| compound | symmetry | case | functional | remark | result |
|---|---|---|---|---|---|
| NbTaSi2Sb2 | P4mm | - | r2SCAN | - | closest Si–Si contact distance 2.59 Å; NN Ta–Si separation 2.67 Å; NN Nb–Si separation 2.68 Å; NN Nb–Sb separation 2.84 Å; NN Ta–Sb separation 2.84 Å |
| alpha-B | R-3m | calculated at 600 K | r2SCAN | - | lattice heat conductivity 43 W/m·K; monoisotopic lattice thermal conductivity 47 W/m·K; phonon thermal conductivity for a grain size of 100 nm 24 W/m·K; phonon thermal diffusivity D_ph 9.6 mm²/s; ρc_v 4.48 MJ/(m³ K); heat-capacity-weighted mean anharmonic linewidth relative to frequency (%) 0.61 |
| monoclinic HfO2 | P21/c | Sc on Hf's site next to Sc on Hf's site | r2SCAN | the host may rearrange around Sc_Hf–Sc_Hf(+1) | ε(+1/0) − E_v -0.04 eV |
| Sn6Co4Ba | I-42m | - | r2SCAN | - | total magnetic moment per atom 0.2 μ_B/atom |
| Pa2Ba3O5N2 | I4/mmm | - | r2SCAN | - | electron effective mass 4.90 m₀ |
| AgBi3O10P2 | P1 | V_Bi, on the 1a site, fractional coordinates 0.18, 0.59, 0.07 | r2SCAN with HSE06 band edges | - | ε(−2/−3) − E_v 1.59 eV; E_c − ε(−2/−3) 2.13 eV |
| ZnCu2SiTe2S2 | C2 | - | r2SCAN shifted to the HSE06 gap | - | refractive index for 589 nm light polarised parallel to the c-axis 3.12; refractive index n_b at 589 nm 3.16; index of refraction for 589 nm light polarized perpendicular to the bc-plane 3.36 |
| GaB5P6 | P3m1 | O_P (site 2 of 6), dopant: O, 5.56% | HSE06 | - | density of states N(E) averaged over approximately E_F ± 0.4 eV 0.042 states/eV per atom |
| Fe2Mn | Cmcm | - | r2SCAN | - | density 7.05 g/cm^3 |
| ZrTeSe | P1 | P1 order with 58% unlike pairs | r2SCAN | - | computed band-gap energy 0.0 eV |
| BaOHCl | Pnma | hole transport | HSE06 + SOC | - | absolute Seebeck coefficient S(T = 900 K) at doping level N = 1e+18 cm⁻³ 816 μV K⁻¹; absolute Seebeck coefficient S(T = 900 K) at doping level N = 1e+19 cm⁻³ 618 μV K⁻¹; absolute Seebeck coefficient S(T = 900 K) at doping level N = 1e+20 cm⁻³ 420 μV K⁻¹; absolute Seebeck coefficient S(T = 900 K) at doping level N = 1e+21 cm⁻³ 223 μV K⁻¹ |
| AlSbO4 | I41md | calculated at 600 K | r2SCAN | - | κ_L along a 12 W/m·K; b-axis lattice thermal conductivity 12 W/m·K; κ_L,c 13 W/m·K |
| NiTi6As2 | P-62m | - | r2SCAN | - | shear elastic modulus 85.5 GPa; Young modulus 215 GPa; Poisson ratio 0.26; density 5.89 g/cm^3; bulk modulus (K) 148 GPa; universal anisotropy index A^U 0.20 |
| CuAu (101)–Ga2O3 (100) (β-gallia type) interface | - | - | r2SCAN+rVV10 | - | metal–substrate distance 2.33 Å |
| SiN2 | Pa-3 | uniaxially strained by +0.5% along [110] | GFN1-xTB (tight binding) | - | computed band-gap energy 7.0 eV |
| PbS (110) on top of CsAuCl3 (112) | - | - | r2SCAN+rVV10 | - | interface separation energy 0.488 J/m2; shortest interfacial contact distance 2.36 Å; interfacial dipole -0.793 eV |